DFT results

AlIn$_{3}$Se$_{4}$ (space group Pm-3m, cubic) by r2SCAN meta-GGA => density of states within about 0.2 eV of the Fermi level 0.430 states/eV per atom
Sc2TaCo (space group Imm2) by r2SCAN+rVV10 => density of states within about 0.2 eV of the Fermi level 0.713 states/eV per atom, mean Fermi velocity 3.081 10⁵ m/s
Ru$_{3}$Cu$_{2}$Co$_{2}$ (space group C2/m, monoclinic), lattice parameters set to Ru$_{3}$Rh$_{2}$Co$_{2}$ values by DFT (PBEsol) => density of states within about 0.2 eV of the Fermi level 1.184 states/eV per atom, spin polarisation near the Fermi level -18.82 %, largest spin moment on one atom 1.381 μB
KNaLiNiO$_{2}$ (space group I-4m2, tetragonal) by DFT (PBEsol) => density of states within about 0.2 eV of the Fermi level 0.754 states/eV per atom, spin polarisation near the Fermi level -100 %, largest spin moment on one atom 0.730 μB
Mn$_{4}$S$_{3}$Se (space group Cm, monoclinic) by DFT (PBEsol) (remark: not the ground state) => density of states within about 0.2 eV of the Fermi level 0.626 states/eV per atom, spin polarisation near the Fermi level -35.24 %, largest spin moment on one atom 4.160 μB
Ta$_{2}$Mo$_{5}$ (space group I4/mmm, tetragonal) by vdW-DF3-opt1 => density of states within about 0.2 eV of the Fermi level 0.514 states/eV per atom
Ti$_{2}$TaAl$_{3}$ (space group Pmmm, orthorhombic) by r2SCAN-L => density of states within about 0.2 eV of the Fermi level 0.612 states/eV per atom
FeCo$_{3}$Pd (space group Imm2, orthorhombic) by DFT (PBEsol) => density of states within about 0.2 eV of the Fermi level 0.964 states/eV per atom, spin polarisation near the Fermi level -67.36 %, largest spin moment on one atom 2.599 μB
YPt$_{2}$Ge$_{2}$ (space group P4/nmm, tetragonal), at p = 6 GPa by WC => density of states within about 0.2 eV of the Fermi level 0.483 states/eV per atom
TaZn3 (space group P-6m2) by DFT (PBEsol) => density of states within about 0.2 eV of the Fermi level 0.514 states/eV per atom, mean Fermi velocity 5.384 10⁵ m/s, shear modulus (Hill average) 40.17 GPa, Young's modulus (Hill average) 108.6 GPa, elastic constant C11 162.4 GPa, elastic constant C12 125.4 GPa
Ta$_{4}$AuHgC$_{2}$ (space group P-6m2, hexagonal) by LAK => density of states within about 0.2 eV of the Fermi level 0.388 states/eV per atom
CuZrSe$_{2}$ (space group P-3m1, trigonal) by r2SCAN-L => density of states within about 0.2 eV of the Fermi level 0.455 states/eV per atom, mean Fermi velocity 4.797 10⁵ m/s
WRh3 (space group Pmmn), (100) surface, 8.6 Å film by r2SCAN+SOC => density of states within about 0.2 eV of the Fermi level 1.051 states/eV per atom
OsRhPtNi (space group Pmmm), +2.4% biaxial strain in the (010) plane by MVS => density of states within about 0.2 eV of the Fermi level 1.501 states/eV per atom, mean Fermi velocity 2.955 10⁵ m/s
B2 RuAl (space group Pm-3m) by DFT (PBEsol) => density of states within about 0.2 eV of the Fermi level 0.779 states/eV per atom, mean Fermi velocity 5.674 10⁵ m/s, Drude plasma energy (mean over directions) 7.868 eV, resistivity times mean free path, ρλ (mean over directions) 5.541 10⁻¹⁶ Ω m²
Sc4AsSe3 (space group I4/mmm) by BEEF-vdW => density of states within about 0.2 eV of the Fermi level 0.532 states/eV per atom
Ti$_{4}$CN (space group Cmmm, orthorhombic) by HSE06 hybrid DFT => density of states within about 0.2 eV of the Fermi level 0.347 states/eV per atom
HgSiTe (space group Pmmn, orthorhombic), lattice parameters set to HgSiSe values by HSE06 hybrid DFT (remark: doubtful: it relaxed to a cell whose proportions differ from the given one's by over 8%) => density of states within about 0.2 eV of the Fermi level 0.181 states/eV per atom
tetragonal Cu2 Nb1 Si4 Ta1 (space group P4mm) by HSE06 hybrid DFT => density of states within about 0.2 eV of the Fermi level 0.137 states/eV per atom
CaAgZnSi$_{2}$ (space group I-4m2, tetragonal) by DFT (PBEsol) => density of states within about 0.2 eV of the Fermi level 0.203 states/eV per atom, shear modulus (Hill average) 49.25 GPa, Young's modulus (Hill average) 123.7 GPa, elastic constant C11 147.9 GPa, elastic constant C12 37.02 GPa, elastic constant C13 55.96 GPa
AgAuSn (space group I4mm, tetragonal) by optB88-vdW (remark: doubtful: the k-mesh, or the interpolation on it, may be too coarse) => density of states within about 0.2 eV of the Fermi level 0.302 states/eV per atom, mean Fermi velocity 9.593 10⁵ m/s
NbW5Mo (space group Fmm2), +1% biaxial strain in the (010) plane by HSE03 => density of states within about 0.2 eV of the Fermi level 0.354 states/eV per atom
Hg$_{2}$Ga$_{3}$AlIn$_{2}$ (space group Immm, orthorhombic) by vdW-DF-cx => density of states within about 0.2 eV of the Fermi level 0.336 states/eV per atom
Co2Se3 (space group P21/m), -0.5% uniaxial strain along [001] by r2SCAN meta-GGA => density of states within about 0.2 eV of the Fermi level 0.371 states/eV per atom
1T-TiSe$_{2}$, uniaxial [11-20] strain of +3.6% by N12-SX => density of states within about 0.2 eV of the Fermi level 0.074 states/eV per atom
Nb$_{2}$WAl$_{3}$ (space group R-3m, rhombohedral) by r2SCAN+SOC => density of states within about 0.2 eV of the Fermi level 0.553 states/eV per atom
IrCu2Al4 (space group Cmmm) by MS2 => density of states within about 0.2 eV of the Fermi level 0.245 states/eV per atom
CaPt$_{4}$Ge$_{2}$ (space group P4$_{2}$/mnm, tetragonal), (001) face, 9.8 Å thick film by TM (remark: doubtful) => density of states within about 0.2 eV of the Fermi level 0.432 states/eV per atom
Ga$_{3}$AlAs$_{3}$Bi (space group R3m, rhombohedral) by TASK => density of states within about 0.2 eV of the Fermi level 0.020 states/eV per atom
AgInSn (space group C2/m, monoclinic) by HSE06 hybrid DFT (remark: doubtful: it relaxed to a cell whose proportions differ from the given one's by over 8%) => density of states within about 0.2 eV of the Fermi level 0.404 states/eV per atom
LaPdIn$_{2}$, slab model of the (001) surface, ~11 Å thick, outermost In replaced by Zn by HSE06 hybrid DFT => density of states within about 0.2 eV of the Fermi level 0.568 states/eV per atom
HfTi$_{3}$N$_{2}$ (space group P4mm, tetragonal), uniaxial [001] strain of +0.75% by vdW-DF3-opt2 => density of states within about 0.2 eV of the Fermi level 0.514 states/eV per atom